First-principles data

r2SCAN+rVV10 gives KBr(100) with a TiO2(100) [P4_2/mnm] overlayer a work of separation of 0.361 J/m², a shortest distance across of 2.64 Å and an interface dipole of 0.913 eV.
r2SCAN meta-GGA predicts that CoAuBi3 (P2_1/m) (biaxial ε∥ = -1%, (001) plane) has a lowest optical phonon at the zone centre (negative if imaginary) of 29.21 cm⁻¹.
r2SCAN+U gives SrCo2O4 (P2_1/m) a density of 5.79 g/cm³ and an energy above competing phases of 53 meV/atom.
r2SCAN+rVV10 predicts that Sn2PO4 (C2) has a states at Fermi level with spin-orbit coupling of 0.07 per eV per atom.
r2SCAN+rVV10 gives a-Te50As26Se24 (remark: a learned potential made the glass) a harmonic heat capacity (100 K) of 0.191 J/(g K), a harmonic heat capacity (150 K) of 0.216 J/(g K), a harmonic heat capacity (200 K) of 0.227 J/(g K), a harmonic heat capacity (250 K) of 0.233 J/(g K), a harmonic heat capacity (300 K) of 0.236 J/(g K) and a harmonic heat capacity (400 K) of 0.239 J/(g K).
r2SCAN+rVV10 predicts that Nb2TeSe3 (P3m1) has an energy of formation of -0.9 eV per atom.
HSE06 hybrid DFT gives InGa2AlP4 (I-4) (remark: doubtful: it includes the strain energy of another functional's geometry) an energy of formation of -0.5 eV per atom.
r2SCAN meta-GGA gives CaIrAl5 (P4/mmm) a states at the Fermi level per eV per atom of its element (Ca 3d) of 0.33, a states at the Fermi level per eV per atom of its element (Ir 5d) of 0.26 and a states at the Fermi level per eV per atom of its element (Al 3p) of 0.23.
r2SCAN meta-GGA gives Y2Rh2Sb (Immm) a volume of 21 Å³ per atom.
a thermal average over PBEsol's bands (fitted to HSE06's) gives K2PdO2 (Immm) an electrons' conductivity mass on HSE06's bands of 2.742 mₑ.
r2SCAN meta-GGA predicts that YAuSb (P6_3/mmc) has a plasma frequency of 0.68 eV, a rms Fermi velocity of 3.60 ×10⁵ m/s, a resistivity times mean free path of 436 ×10⁻¹⁶ Ω m², a lowest plasma frequency of 0.60 eV, a highest plasma frequency of 0.71 eV and a resistivity times mean free path along best axis of 404 ×10⁻¹⁶ Ω m².
r2SCAN meta-GGA gives Ba5Re3O15Cl (P63cm) a static permittivity of 12.
DFT-LDA predicts that a film, in (10-11) orientation, of Ta2W3Mo2 (~11 Å thick, indexed on the ordered crystal's axes, outermost Ta replaced by Al) has a calculated band gap of 0.0 eV.
r2SCAN meta-GGA predicts that Sr3BiO6 (R-3) has a mean phonon frequency of 251 cm-1, a Debye temperature of the mean phonon frequency of 482 K, a widest phonon gap of 66 cm-1, a zero point energy of 46.7 meV/atom and an isochoric specific heat at 298 K of 0.380 J/(g K).
PBEsol+DMFT gives Mo3Al2C (P4_132) a largest lasting moment of a d shell in the paramagnet of 0.159 μB, a largest instantaneous moment of a d shell of 1.755 μB and a mass enhancement of the quasiparticles of 1.139.
r2SCAN meta-GGA predicts that TaVIrPt (Pmmm) has a states at Fermi level with spin-orbit coupling of 0.51 per eV per atom and a cohesive energy with spin-orbit coupling of 6.59 eV/atom.